Calculated properties

IrLaGe (P6_3/mmc, hexagonal) | DFT (PBE) | conventional cell volume (Z = 2): 136.0 Å³ | volume per atom: 22.67 Å³
Ge4SiC5 (Cm, monoclinic) | DFT (PBEsol) | conventional cell volume: 232.8 Å³ | number of atoms in the cell: 20
AuSr2O2I (R-3m, rhombohedral) | MACE-MPA-0 (machine-learned potential) | conventional cell volume (hexagonal axes): 460.5 Å³ | number of formula units Z: 3
Ho3S4 (I-43d, cubic) | DFT (r2SCAN) | conventional cell volume (Z = 4): 562.8 Å³
Bi3Sr4Ba2O2 (I4/mmm, tetragonal) | MACE-MPA-0 (machine-learned potential) | conventional cell volume: 739.7 Å³ | number of formula units Z: 2 | volume per atom: 33.62 Å³
MgHg3S2Te2 (Amm2) | DFT (PBEsol) | conventional cell volume: 466.8 Å³ | number of atoms in the cell: 16
Ca3SeC3 (P-6m2, hexagonal) | SG4 | conventional cell volume: 129.7 Å³ | number of atoms in the cell: 7
In3GaP4 (Pmm2) | MACE-MPA-0 (machine-learned potential) | conventional cell volume: 201.9 Å³ | number of formula units Z: 1